zinc-blende GaAs in F-43m by DFT (PBEsol) -> cell volume V 184.2 Å³, number of formula units Z 4
Hf2Ti2VN5 in C2/m by DFT (PBEsol) -> cell volume V (20 atoms) 201.6 Å³
Hf3ZrO8 in P-43m by r2SCAN meta-GGA -> cell volume V 130.3 Å³, number of formula units Z 1
IrAsP in P21/c by r2SCAN meta-GGA -> cell volume V (Z = 4) 196.7 Å³
TiMo3Se6Te2 in Imm2 by rev-vdW-DF2 -> cell volume V (24 atoms) 526.1 Å³, volume per atom 21.92 Å³
RuPdPtO6 in P312 by rVV10 -> cell volume V 107.2 Å³, number of atoms in the cell 9, volume per atom 11.91 Å³
V5WMn4 in P4/mmm by r2SCAN meta-GGA -> cell volume V 134.9 Å³, number of atoms in the cell 10
PbSnO3 in R3c by r2SCAN meta-GGA -> cell volume V (hexagonal axes) 410.6 Å³, number of atoms in the cell 30